Computed values

Ag₂Cu₂Pd₅ in P-1, #2; DFT-r2SCAN; unit cell volume: 132.6 Å³; number of atoms in the cell: 9
Ni₄PdPt in F-43m, #216; r2SCAN+rVV10; unit cell volume (24 atoms): 286.8 Å³; volume per atom: 11.95 Å³
PtW₃S₆Se₂ in P3m1, #156; rev-vdW-DF2; volume of the conventional unit cell: 227.9 Å³; number of atoms in the cell: 12
Rh₂FeMg in Fm-3m, #225; DFT-r2SCAN; volume of the unit cell (Z = 4): 221.8 Å³
rock-salt ZrS in Fm-3m; DFT (LDA); conventional cell volume (Z = 4): 136.0 Å³; volume per atom: 17.00 Å³
PdFe2 in C2/m; DFT-PBEsol (remark: not the ground state); unit cell volume (Z = 2): 73.38 Å³
Al₄Ni in I4/m, #87; DFT-r2SCAN; cell volume V: 142.5 Å³; number of formula units Z: 2
Ga₂Co₃Ni₃ in Pmmm, #47; DFT-PBEsol; cell volume: 88.32 Å³; number of formula units Z: 1; volume per atom: 11.04 Å³
InAl₃Sb₄ in P-43m, #215; DFT-PBEsol; cell volume V (8 atoms): 244.3 Å³
FePd in C2/m, #12; DFT-PBEsol; unit cell volume (8 atoms): 105.7 Å³
HZO in Cmmm, #65; DFT-PBEsol; unit cell volume: 151.1 Å³; number of atoms in the cell: 12
RuLiGe in Cmcm, #63; DFT-r2SCAN; volume of the conventional unit cell (Z = 4): 172.6 Å³
C15 HfW2 in Fd-3m; DFT-PBE; unit cell volume: 442.2 Å³; number of formula units Z: 8; volume per atom: 18.43 Å³
Zn₂PdTa₃ in P4/mmm, #123; DFT-r2SCAN; unit cell volume (Z = 1): 94.98 Å³; volume per atom: 15.83 Å³
ScInO₂ in R-3m, #166; SevenNet-l3i5 (machine-learned potential); conventional cell volume (hexagonal axes, Z = 3): 192.3 Å³; volume per atom: 16.03 Å³
Ba₃Li₄As₄ in Immm, #71; DFT-r2SCAN; unit-cell volume (22 atoms): 535.9 Å³; volume per atom: 24.36 Å³
IrGe in Pnma, #62; MACE-MPA-0 (machine-learned potential); unit cell volume (Z = 4): 127.5 Å³
Th₂BiLaO₄ in P4/mmm, #123; DFT-HSE06; conventional cell volume: 152.7 Å³; number of atoms in the cell: 8
hafnium germanate in P-42₁m, #113; SevenNet-0 (machine-learned potential); unit-cell volume: 134.8 Å³; number of atoms in the cell: 12
PdCoNi in I4mm, #107; DFT-PBE; volume of the unit cell (Z = 2): 75.04 Å³
ZnHgBe₂S₄ in Cm, #8; DFT-HSE06; unit cell volume: 293.3 Å³; number of formula units Z: 2
KCs₄GeAs₃ in Pnma, #62; DFT-HSE06; cell volume V (36 atoms): 1399 Å³
Bi₂Ag₂NaRb₃ in Pm, #6; DFT-PBEsol; volume of the unit cell: 285.1 Å³; number of atoms in the cell: 8
AlIn₄As₅ in Cm, #8; DFT-r2SCAN; volume of the conventional unit cell: 544.5 Å³; number of atoms in the cell: 20; volume per atom: 27.23 Å³
TaTiB in Cmcm, #63; DFT-r2SCAN; cell volume: 157.4 Å³; number of atoms in the cell: 12; volume per atom: 13.12 Å³
Mn₆YGe₆ in P6/mmm, #191; DFT-r2SCAN; volume of the conventional unit cell (13 atoms): 189.5 Å³
BiIrPb₂O₆ in R-3, #148; DFT-r2SCAN; unit cell volume (hexagonal axes, Z = 3): 434.4 Å³
CsKH₆SnO₆ in R3, #146; DFT-PBEsol; unit cell volume (hexagonal axes): 510.3 Å³; number of formula units Z: 3; volume per atom: 11.34 Å³
Fe₄TmSi₂ in Pnnm, #58; DFT-r2SCAN; unit cell volume (14 atoms): 194.9 Å³
BaSb₂ in P2₁/m, #11; DFT-r2SCAN; cell volume (Z = 2): 217.2 Å³
MoTiS₂Se₂ in P3m1, #156; GFN1-xTB (tight binding) (remark: doubtful: it relaxed to a cell whose proportions differ from the given one's by over 8%); volume of the unit cell (6 atoms): 112.4 Å³
GeSiCSn in P3m1, #156; rev-vdW-DF2; unit cell volume (8 atoms): 147.7 Å³